We ran DFT-r2SCAN on In2Li2GeSe6 (Cc, monoclinic) and found that its bulk modulus K is 25 GPa.